DFT results

Co4Fe3Si (R-3m), (01-18) surface by r²SCAN -> WF 4.87 eV
U3Fe4Ge4 (Immm), (100) surface, ending in U3Fe4Ge4 over U3Fe4Ge4 by r²SCAN -> WF 3.87 eV
Cr3W, (110) surface slab, ≈8 Å thick, Cr → Fe substitution at the outermost Cr sites by GGA-PBEsol -> WF 4.91 eV
Ni3Pt2Co2 (C2/m), (100) surface, 4.0 Å slab by PBEsol+SOC -> WF 4.91 eV
Pd2Te2SeS (P3m1), 2D sheet, 3-layer by HSE06+D3(BJ) (remark: doubtful) -> WF 6.23 eV
Ru6Li2NaO12 (P-6), (11-20) surface, terminated by NaLi (out of NaLi2) over O by r²SCAN -> WF 3.84 eV
Fe5B2 (C2/c), (311) surface by r²SCAN -> WF 4.48 eV
Ca3GeN3 (R-3), (01-12) surface, terminated by Ca over N by r²SCAN -> WF 2.52 eV
CoSc3C4 (Immm), (112) surface by r²SCAN -> WF 3.32 eV
SnCuRhHf (F-43m), (111) surface, terminated by a half-occupied layer of Sn over Rh by r²SCAN -> WF 4.69 eV
TiRhAs (Pnma), (112) surface by r²SCAN -> WF 4.44 eV
GaIr2Sc (P4/mmm), (100) surface, terminated by IrGa over ScIr by r²SCAN -> WF 4.88 eV
Be2Mn (P63/mmc), (10-11) surface, terminated by a half-occupied layer of Be over 2 Be by r²SCAN -> WF 4.55 eV
ordered FeGa0.2Al0.8 (P4/mmm), (105) surface by r²SCAN -> WF 4.72 eV
Zr2Ti2C3 (C2/m), (001) surface, 5.3 Å film by GGA-PBEsol -> WF 3.45 eV
B2 TcV, (110) surface by r²SCAN -> WF 4.71 eV